| compound | symmetry | method | lowest barrier to long-range interstitial Cu migration with the HSE06 hybrid functional [eV] |
|---|---|---|---|
| CrVMoO7 | P-1 | a search for hops corrected in HSE06 (with a learned potential, which alone relaxed some or all structures) | 1.421 |